## intermetallic Ba₄MgZn in No. 123
r2SCAN results
reflectance (450 nm): 43 %
reflectance (550 nm): 49 %
reflectance (633 nm): 55 %
reflectance (650 nm): 57 %